Formula, Symmetry, Functional, Remark, Result
UZr2Se6, P-31m, r²SCAN+rVV10, -, volume of the unit cell 246.1 Å³; number of atoms in the cell 9
Hf2Sn2S7Se, "Cm, #8", GGA-PBEsol, -, volume of the unit cell 555.4 Å³; number of formula units Z 2; volume per atom 23.14 Å³
SrGeS2, P4/mmm, LDA, -, volume of the unit cell (4 atoms) 90.25 Å³
Mg3MnZn2O6, "P3m1, #156", MACE-MPA-0 (machine-learned potential), not the ground state, volume of the unit cell 150.2 Å³; number of formula units Z 1
La8GeSb3Te4, "R-3m, #166", r²SCAN+rVV10, -, "volume of the unit cell (hexagonal axes, 48 atoms) 1627 Å³"
Li2Pd3B, "P4_332, #212", RPBE, -, volume of the unit cell 325.4 Å³; number of formula units Z 4
La2O2(SeO3), "Pc, #7", r²SCAN, -, volume of the unit cell (32 atoms) 542.1 Å³; volume per atom 16.94 Å³
FePt3Mg2, "P4/mmm, #123", HSE12s, -, volume of the unit cell (6 atoms) 91.06 Å³